First-principles data

At the revTPSS level, In3 Ru1 (P4_2/mnm, No. 136) shows a conventional cell volume (16 atoms) of 350.9 Å³.
According to r2SCAN, europium disilicide (P6/mmm, No. 191) has a conventional cell volume of 61.17 Å³ and a number of atoms in the cell of 3.
According to PBEsol, defect chalcopyrite ZnGa2S4 (I-4) has a conventional cell volume of 288.8 Å³, a number of atoms in the cell of 14 and a volume per atom of 20.63 Å³.
According to r2SCAN, Cl4 Na2 Pb1 (Cmmm, No. 65) has a conventional cell volume (14 atoms) of 382.7 Å³.
At the vdW-DF level, Ge1 Mn2 Si1 Y1 (I4mm, No. 107) shows a conventional cell volume of 169.5 Å³ and a number of atoms in the cell of 10.
According to vdW-DF3-opt2, CrW3C2N2 (P-6m2) has a conventional cell volume (8 atoms) of 78.59 Å³.
According to r2SCAN, Be1 O3 Si1 (Aem2, No. 39) has a conventional cell volume of 209.6 Å³ and a number of formula units Z of 4.
At the r2SCAN+rVV10 level, Al2 Co1 (Fm-3m, No. 225) shows a conventional cell volume (12 atoms) of 175.5 Å³ and a volume per atom of 14.62 Å³.
At the vdW-DF3-opt2 level, Ti4Pt4In2BiSb (I-4) shows a conventional cell volume of 482.9 Å³ and a number of formula units Z of 2.
At the PBE level, Al1 Ni1 Y1 (P-62m, No. 189) shows a conventional cell volume of 164.5 Å³, a number of atoms in the cell of 9 and a volume per atom of 18.28 Å³.
According to PBEsol, Bi2 Cu1 F1 S3 (P2_1/m, No. 11) has a conventional cell volume of 273.9 Å³ and a number of formula units Z of 2.
At the PBE+U level, Ca3 Co17 Gd2 Ge8 (Amm2, No. 38) shows a conventional cell volume of 912.6 Å³ and a number of atoms in the cell of 60.
At the rev-vdW-DF2 level, S11 Ta2 Tl4 (P-1, No. 2) shows a conventional cell volume of 876.2 Å³ and a number of formula units Z of 2.
At the r2SCAN level, Se4 Si1 Sn2 (Pnma, No. 62) shows a conventional cell volume of 840.3 Å³ and a number of atoms in the cell of 28.
At the MACE-MPA-0 (machine-learned potential) level, Lu2 Si2 Zn1 (Immm, No. 71) shows a conventional cell volume (10 atoms) of 189.9 Å³.
At the PET-OMat-S (machine-learned potential) level, Ir1 Mo1 Ta1 V1 (F-43m, No. 216) shows a conventional cell volume of 246.0 Å³ and a number of formula units Z of 4.